Simulation summary

Within HSE03, the (11-20) face of NaAcPo2 in R-3m (9.6-Å-thick slab) is found to have a computed smallest direct gap of 1.816 eV.
ceria (CeO2) in Fm-3m was studied in DFT (r2SCAN), where its static permittivity equals 28.5. In the lab, it shows a static permittivity of 26 (cubic).